r2SCAN run on La7 Mn1 N16 O8 Ta8 (No. 1), (110) surface finished: surface energy per unit area = 1.50 J m-2
HSE06 run on C1 Mo1 W1 (No. 164), (10-10) surface, 5.3 Å film (remark: doubtful: it includes the strain energy of another functional's geometry) finished: surface energy per unit area = 3.21 J m-2
r2SCAN run on C2 Mo1 Ti1 (No. 194), (10-12) surface finished: surface energy per unit area = 2.91 J m-2
r2SCAN run on Mn1 N3 Sr3 (No. 176), (10-10) surface, terminated by Sr over N and Sr finished: surface energy per unit area = 0.77 J m-2
r2SCAN+rVV10 run on Ca1 In1 Zn1 (No. 189), (10-10) surface, 12.6 Å film finished: surface energy per unit area = 0.91 J m-2
r2SCAN+rVV10 run on TiNbB4 (P6/mmm), (10-12) surface finished: surface energy per unit area = 2.84 J m-2
r2SCAN run on BaCdTe2 (P21/c), (110) surface finished: surface energy per unit area = 0.26 J m-2
r2SCAN run on CaCuN (P42/mmc), (001) surface (remark: may be polar) finished: surface energy per unit area = 1.88 J m-2